## InGa2Se4 (#9)
TASK results
calculated Eg,dir^TASK − Eg,fund^TASK: 0.06 eV

## Ba2Ti6O11N2 (#8)
TASK results
calculated Eg,dir^TASK − Eg,fund^TASK: 0.03 eV